FeRhIr (space group P3m1) | DFT-r2SCAN | L* (CIELAB colour) 87 | a* value 1 | b* value 1 | CIELAB chroma C* 2
RbBrCl6 (space group C2/m) | r2SCAN + SOC | hole-band spin splitting 0.00 meV | spin-splitting parameter α of the valence band 0.00 eV Å | conduction-band spin splitting 0.00 meV | coefficient α of the linear-in-k spin splitting in the conduction band 0.00 eV Å
scandium cobalt germanide (ScCoGe) (space group P4/nmm) | DFT-r2SCAN | E_form -0.65 eV/atom
PaICl (space group C2/m) | r2SCAN+rVV10 | electron effective mass m* (in-plane) 3.1 m_0 | electron effective mass m_n* (density of states) 9.4 m_0 | effective density of states for electrons at room temperature 7.2e+20 cm⁻³ | splitting between the lowest CB and the next like-spin CB 0.01 eV | m_h* 2.0 m_0 | in-plane effective mass of holes 1.4 m_0